BaFe2TeSe2 [Pm]
functional: r²SCAN
volume of the conventional unit cell (12 atoms): 325.9 Å³
volume per atom: 27.16 Å³

Co2NiIn7 [I4/mmm]
functional: r²SCAN
volume of the conventional unit cell: 788.8 Å³
number of atoms in the cell: 40

Sc4NbC4 [C2/m]
functional: r²SCAN
volume of the conventional unit cell: 495.4 Å³
number of formula units Z: 4

Ti2MnGa [P4/mmm]
functional: r²SCAN
volume of the conventional unit cell (Z = 1): 62.52 Å³

PbHg4Se5 [I-4m2]
functional: r²SCAN
volume of the conventional unit cell: 631.0 Å³
number of formula units Z: 2
volume per atom: 31.55 Å³

VZnCd2Sn3 [C2/m]
functional: r²SCAN
remark: not the ground state; doubtful
volume of the conventional unit cell (Z = 2): 321.6 Å³
volume per atom: 22.97 Å³

C15 CaPt2
functional: r²SCAN
volume of the conventional unit cell: 448.1 Å³
number of atoms in the cell: 24

Sc3InC2 [P63/mmc]
functional: r²SCAN
volume of the conventional unit cell: 206.5 Å³
number of atoms in the cell: 12
volume per atom: 17.21 Å³

SrLaBr5 [Cc]
functional: r²SCAN
volume of the conventional unit cell (Z = 4): 897.4 Å³

Cd4Hg2SeSTe4 [C2]
functional: r²SCAN
volume of the conventional unit cell: 781.6 Å³
number of formula units Z: 2

PbFCl-type NdOCl
functional: r2SCAN+rVV10
volume of the conventional unit cell (6 atoms): 110.0 Å³
volume per atom: 18.34 Å³

MgRhPtAu [Pmmm]
functional: SCAN+rVV10
volume of the conventional unit cell: 59.39 Å³
number of atoms in the cell: 4

CsAcTiO4 [P21/m]
functional: r²SCAN
volume of the conventional unit cell (14 atoms): 303.8 Å³
volume per atom: 21.70 Å³

Ta2NbW3 [Pm]
functional: PET-OMat-S (machine-learned potential)
volume of the conventional unit cell (6 atoms): 102.6 Å³

Cu2RhPt [P4mm]
functional: r²SCAN
volume of the conventional unit cell: 52.26 Å³
number of formula units Z: 1
volume per atom: 13.06 Å³

antiperovskite Fe3CuN
functional: r²SCAN
volume of the conventional unit cell: 54.20 Å³
number of formula units Z: 1